DFT results

## cubic Sn2RbCsBr6 in Fm-3m
HSEsol results
magnetic moment: 0.00 μB per atom

## tetragonal Al2Y4Te in I-42d
r2SCAN results
magnetic moment: 0.00 μB per atom

## half-Heusler RhThSb
r2SCAN+rVV10 results
magnetic moment: 0.00 μB per atom

## hexagonal RhGaO3 in P6_3/mmc
r2SCAN results
magnetic moment: 0.00 μB per atom

## NaScS2 in R-3m
r2SCAN+rVV10 results
magnetic moment: 0.00 μB per atom

## orthorhombic ZrO5S in Cmcm
r2SCAN+D4 results
magnetic moment: 0.00 μB per atom

## cubic PbTlMgNa in F-43m
r2SCAN results
magnetic moment: 0.00 μB per atom

## orthorhombic LiCs2Br3 in Pmmm
r2SCAN+rVV10 results
magnetic moment: 0.00 μB per atom

## orthorhombic IrRhCa in Imma
r2SCAN+rVV10 results
magnetic moment: 0.00 μB per atom

## Li2MgTiO4 in I4/mmm
r2SCAN results
magnetic moment: 0.00 μB per atom

## orthorhombic CdHgMg2 in Pmm2
r2SCAN results
magnetic moment: 0.00 μB per atom

## tetragonal ThHoSbO2 in P4/mmm
r2SCAN results
remark: 4f moments left out
magnetic moment: 0.00 μB per atom

## cubic Ba8Ge in Fm-3m
r2SCAN results
magnetic moment: 0.15 μB per atom

## barite-type BeBaF4
r2SCAN results
magnetic moment: 0.00 μB per atom

## orthorhombic Al2AgLa in Cmcm
r2SCAN results
magnetic moment: 0.00 μB per atom

## Mn2(SO4)3 in C2
r2SCAN+U results
remark: the magnetic order is undecided
magnetic moment: 0.47 μB per atom

## tetragonal Mn2MgLiTe4 in I-4
r2SCAN results
magnetic moment: 1.12 μB per atom

## NaLaTi2O6 in R3
r2SCAN results
magnetic moment: 0.00 μB per atom

## CsZnSb in P63/mmc
PBE results
magnetic moment: 0.00 μB per atom

## tetragonal CuRbC2 in P4_2/mmc
HSE06 results
magnetic moment: 0.00 μB per atom

## orthorhombic MnLiAs in Fddd
r2SCAN results
magnetic moment: 0.00 μB per atom

## tetragonal BiSmO in P4/nmm
r2SCAN results
remark: 4f moments left out
magnetic moment: 0.00 μB per atom

## K2GaNbO5 in P63/mmc
r2SCAN results
magnetic moment: 0.00 μB per atom

## orthorhombic InNa2O2F in Pmmn
r2SCAN results
magnetic moment: 0.00 μB per atom